Calculated properties

TiNb2C2 (titanium niobium carbide) (space group #166) was studied in r²SCAN, quasi-harmonic to first order, where its mean linear thermal expansion at 300 K by r2SCAN equals 5.07 10⁻⁶/K, its mean linear thermal expansion from 300 to 1000 K by r2SCAN equals 6.2 10⁻⁶/K, its mean Grüneisen parameter at 300 K by r2SCAN equals 1.41 and its thermal pressure coefficient at 300 K by r2SCAN equals 3.51 MPa/K. Zn2GeSiP4 (space group #82) was studied in r²SCAN, quasi-harmonic to first order, where its mean linear thermal expansion at 300 K by r2SCAN equals 5.8 10⁻⁶/K, its mean linear thermal expansion from 300 to 1000 K by r2SCAN equals 6.8 10⁻⁶/K, its mean Grüneisen parameter at 300 K by r2SCAN equals 0.84 and its thermal pressure coefficient at 300 K by r2SCAN equals 1.52 MPa/K.